DFT results

compound  space group  case  method  result
LiHB₂O₄  Pc, No. 7  -  DFT-PBE  calculated minimum direct band gap 6.62 eV
α-SnO  -  2D form, 2-layer stack  DFT (LDA)  cleaving energy 0.49 J/m²
Rb₂PH₂  Cm, No. 8  start: HSE06  derived from G₀W₀@HSE06  E_g(G0W0) − E_g(HSE06) 1.14 eV
TaWTe2  P-6  -  DFT (r2SCAN)  flat-surface solar absorptance 62 %; Q_LSP (−ε′/ε″) at 633 nm 0.00; reflectance R at λ = 633 nm 33 %; visible light transmittance of a film 10 nm thick 44 %